Crystal & Space group & Case & Method & Surface energy [J/m²] \\
\hline
tetragonal ZnCuAgGeTe$_{4}$ & I$\bar{4}$ & (213) surface & DFT-r2SCAN & 0.37 \\
tetragonal Ti$_{6}$C$_{2}$O & P4$_{2}$/mnm & (001) surface, 9.2 Å slab & DFT-r2SCAN & 3.27 \\